Computed values

| Formula | Space group | Theory | Remark | Volume of the conventional unit cell (15 atoms) [Å³] | Volume per atom [Å³] |
|---|---|---|---|---|---|
| trigonal YLa$_5$O$_9$ | P3m1 | PET-OMAD-S+D3(BJ) (machine-learned potential) | doubtful: it relaxed to a cell whose proportions differ from the given one's by over 8% | 227.1 | 15.14 |